First-principles data

Compound & Space group & Case & Theory & Result \\
\hline
Rb2ZrSe3 & Cmcm & - & r2SCAN+rVV10 shifted to the HSE06 gap & theoretical onset above band gap 0.02 eV; onset of direct absorption at 10 per μm 2.26 eV; direct absorption at 589 nm 1.7 per μm; efficiency of an ideal solar cell 0.5 μm thick by direct absorption 20.8 % \\
CdZn3Se4 & P-43m & - & HSEsol & electronic permittivity 6.20; lowest optical vibration at Γ 57 cm⁻¹; highest vibration at Γ, with the longitudinal shift 246 cm⁻¹ \\
Ag3Sc3TiS8 & R-3m, No. 166 & - & DFT (r2SCAN) & energy above hull 42 meV/atom; cohesive energy 4.67 eV/atom; density 4.17 g/cm³ \\
Sr2Hf7O16 & R-3, No. 148 & at 600 kelvin & DFT (r2SCAN) & lattice thermal conductivity (a) 3.0 W/(m K); lattice thermal conductivity (b) 3.0 W/(m K); lattice thermal conductivity (c) 3.5 W/(m K) \\